Compound & Symmetry & Method & Result \\
\hline
orthorhombic Cu$_6$AgCa$_7$O$_{12}$Cl$_4$ & Amm2 & r2SCAN+rVV10 & volume of the conventional unit cell 803.4 Å³; number of formula units Z 2 \\
Ge-I & - & GFN1-xTB (tight binding) & cell volume V 195.1 Å³; number of atoms in the cell 8 \\
Mn2IrGe & P4/mmm & HSE03 & cell volume 58.38 Å³; number of atoms in the cell 4 \\
orthorhombic ZnCa$_2$O$_3$ & Immm & DFT-r2SCAN & volume of the conventional unit cell 149.6 Å³; number of atoms in the cell 12 \\
RuO2 & P42/mnm & PET-MAD-S 1.6 (machine-learned potential) & volume of the conventional unit cell 62.38 Å³; number of atoms in the cell 6 \\
orthorhombic Fe$_2$ScSi$_2$ & Pbcm & DFT-r2SCAN & cell volume V 263.2 Å³; number of formula units Z 4 \\
hexagonal ThYLa$_4$ & P6$_3$/mmc & DFT-r2SCAN & volume of the unit cell 426.7 Å³; number of atoms in the cell 12; volume per atom 35.56 Å³ \\
rhombohedral Al$_7$P$_2$AsSb$_4$ & R3m & PET-MAD-S 1.6 (machine-learned potential) & volume of the unit cell (hexagonal axes, Z = 3) 1085 Å³; volume per atom 25.83 Å³ \\
scheelite-type MoBaO$_4$ & I4$_1$/a & DFT-PBEsol & unit cell volume 392.1 Å³; number of atoms in the cell 24 \\
cubic IrCoSc$_4$ & F-43m & DFT-r2SCAN & cell volume (96 atoms) 1792 Å³; volume per atom 18.67 Å³ \\
body-centered cubic V & - & DFT-r2SCAN & volume of the unit cell 26.63 Å³; number of atoms in the cell 2 \\
Gd2HgO4 & C2/m & DFT-r2SCAN & conventional cell volume (Z = 4) 433.7 Å³; volume per atom 15.49 Å³ \\
orthorhombic GaVRu$_2$ & Cmcm & DFT-r2SCAN & volume of the unit cell 426.9 Å³; number of formula units Z 8 \\
cubic SrSiF$_6$ & Fm-3m & DFT-r2SCAN & cell volume V (32 atoms) 551.0 Å³; volume per atom 17.22 Å³ \\
MnSnS4 & P2/m & r2SCAN+rVV10 & conventional cell volume 124.0 Å³; number of formula units Z 1 \\
hexagonal HfSi$_2$ & P6$_2$22 & r2SCAN+rVV10 & cell volume V 143.4 Å³; number of atoms in the cell 9 \\